Formula  Symmetry  Theory  Distance to the next valence band of its spin [eV]
YTcO4Br  C2/m, no. 12  DFT (r2SCAN)  0.00